Calculated properties

Q: What does r2SCAN give for tetragonal BeZnSi₂P₄ (space group I4̄) (remark: signs depend on the cell's orientation)?
A: The piezoelectric constant d14 is 1.3 pC/N, the piezoelectric constant d15 is -0.1 pC/N, the piezoelectric constant d31 is 0.1 pC/N and the piezoelectric constant d36 is 1.4 pC/N.

Q: What does r2SCAN+rVV10 and r2SCAN give for orthorhombic SrTeS₃ (space group Pna2₁) (remark: signs depend on the cell's orientation)?
A: The piezoelectric constant d15 is -13.7 pC/N, the piezoelectric constant d24 is -37.0 pC/N, the piezoelectric constant d31 is 6.5 pC/N, the piezoelectric constant d32 is -0.8 pC/N and the piezoelectric constant d33 is -11.5 pC/N.

Q: What does r2SCAN give for orthorhombic CuGaSeS (space group I2₁2₁2₁) (remark: signs depend on the cell's orientation)?
A: The piezoelectric constant d14 is 0.6 pC/N, the piezoelectric constant d25 is 0.0 pC/N and the piezoelectric constant d36 is 0.5 pC/N.

Q: What does r2SCAN give for HfPtSn (space group F-43m) (remark: signs depend on the cell's orientation)?
A: The piezoelectric constant d14 is 0.0 pC/N.

Q: What does r2SCAN+rVV10 and r2SCAN give for 4H-SnSe2 (space group P63mc) (remark: signs depend on the cell's orientation)?
A: The piezoelectric constant d15 is 9.0 pC/N, the piezoelectric constant d31 is -0.2 pC/N and the piezoelectric constant d33 is 1.7 pC/N.

Task: estimate the r2SCAN+rVV10 and r2SCAN result for rhombohedral ordered Hg₀.₅Cd₀.₅S (space group R3m) (remark: signs depend on the cell's orientation).
Answer: piezoelectric constant d15 -12.6 pC/N, piezoelectric constant d22 -10.9 pC/N, piezoelectric constant d31 -5.9 pC/N and piezoelectric constant d33 12.1 pC/N

Q: What does r2SCAN give for Ge-III (remark: signs depend on the cell's orientation)?
A: The piezoelectric constant d14 is -3.6 pC/N.

Q: What does r2SCAN give for monoclinic Bi₂GeO₅ (space group Cm) (remark: signs depend on the cell's orientation)?
A: The piezoelectric constant d31 is 8.1 pC/N, the piezoelectric constant d32 is 11.9 pC/N, the piezoelectric constant d33 is -43.8 pC/N and the piezoelectric constant d35 is -24.2 pC/N.